{"compound": "CuP4N7", "space_group": "Pmn21, orthorhombic", "method": "DFT-r2SCAN", "switching energy barrier ΔE (upper limit) [meV atom⁻¹]": 332, "upper bound on the polar well depth [meV atom⁻¹]": 282, "upper bound on the ideal switching field [MV/cm]": 114, "excess energy of the non-polar reference phase over the polar crystal [meV atom⁻¹]": 332}
{"compound": "beta-NaFeO2-type cadmium germanium nitride", "method": "DFT-r2SCAN", "switching energy barrier ΔE (upper limit) [meV atom⁻¹]": 332, "upper bound on the ideal switching field [MV/cm]": 57.7, "excess energy of the non-polar reference phase over the polar crystal [meV atom⁻¹]": 332}
{"compound": "V2TaTiO6", "space_group": "P1, triclinic", "method": "r²SCAN+U", "switching energy barrier ΔE (upper limit) [meV atom⁻¹]": 260}
{"compound": "Ga2GeO4", "space_group": "Ama2, orthorhombic", "method": "DFT-r2SCAN", "switching energy barrier ΔE (upper limit) [meV atom⁻¹]": 216, "upper bound on the polar well depth [meV atom⁻¹]": 205, "upper bound on the ideal switching field [MV/cm]": 60.1, "excess energy of the non-polar reference phase over the polar crystal [meV atom⁻¹]": 216}